Li2CaI4 [Cmmm] / AFQMC on cohesion (with the RPA's size correction) / AFQMC cohesive energy: 3.174 eV/atom / relative correlation contribution to the cohesive energy: 31 %
BeAl2TeSe3 [P1] / AFQMC on cohesion (with the RPA's size correction) / AFQMC cohesive energy: 3.89 eV/atom / relative correlation contribution to the cohesive energy: 36 %